| Crystal | Symmetry | Method | Result |
|---|---|---|---|
| MnZrTe3 | P21/m | r²SCAN+rVV10 | ratio of bulk modulus to shear modulus 2.04; vl 3.81 km/s; speed of sound (transverse waves) 2.07 km/s; Debye velocity 2.31 km/s; characteristic Debye temperature Θ 230 K; minimum lattice thermal conductivity κ_min 0.50 W/(m K) |
| cubic Pd13Te3(100) grown on monoclinic As2Se3(010) | - | r²SCAN+rVV10 | shortest film–substrate distance 2.35 Å; interface dipole potential 0.03 eV |